Computed values

Formula & Symmetry & Theory & Plasma frequency [eV] & Rms Fermi velocity [×10⁵ m/s] & Resistivity times mean free path [×10⁻¹⁶ Ω m²] & Lowest plasma frequency [eV] & Highest plasma frequency [eV] & Resistivity times mean free path along best axis [×10⁻¹⁶ Ω m²] \\
\hline
La2AuZn7 & P-4m2 & r2SCAN & 4.35 & 4.21 & 12.1 & 3.57 & 4.69 & 10.2 \\
V-Fe-Al compound V$_{3}$Fe$_{4}$Al & No. 47 & r2SCAN & 3.63 & 2.54 & 11.1 & 2.98 & 4.27 & 8.70 \\
MgSc$_{3}$Zr$_{2}$N$_{6}$ (magnesium scandium zirconium nitride) & No. 12 & r2SCAN & 4.01 & 7.26 & 22.9 & 3.11 & 4.46 & 19.1 \\
Y$_{2}$Rh$_{4}$ZnGe$_{3}$ (yttrium rhodium zinc germanide) & No. 115 & r2SCAN & 3.95 & 4.05 & 14.7 & 3.07 & 4.32 & 12.0 \\
La-Ni-In compound La$_{2}$Ni$_{2}$In & No. 127 & r2SCAN & 3.63 & 4.05 & 15.9 & 3.37 & 4.11 & 13.1 \\
ordered VTe$_{0.5}$Se$_{1.5}$ & No. 187 & r2SCAN+rVV10 & 0.74 & 2.07 & 200 & 0.03 & 0.90 & 133 \\
Ti-V-Rh compound Ti$_{3}$VRh$_{2}$ & No. 65 & r2SCAN & 2.54 & 2.76 & 24.1 & 2.11 & 2.73 & 19.3 \\
ScFeP & P-62m & r2SCAN & 2.28 & 2.77 & 28.9 & 1.51 & 3.31 & 14.5 \\
Ca-La-Ag compound Ca$_{3}$LaAg$_{2}$ & No. 26 & r2SCAN & 2.02 & 2.14 & 27.9 & 1.70 & 2.39 & 21.8 \\
Ba2In3GaAl4 & P-4m2 & r2SCAN & 3.41 & 7.13 & 32.5 & 2.01 & 3.92 & 25.2 \\
Ta$_{4}$MoAs$_{4}$ (tantalum molybdenum arsenide) & No. 87 & r2SCAN & 2.71 & 4.15 & 30.2 & 2.52 & 2.80 & 28.7 \\
Ta-Ni compound Ta$_{2}$Ni$_{7}$ & No. 12 & r2SCAN & 3.04 & 2.64 & 15.6 & 2.48 & 3.49 & 12.2 \\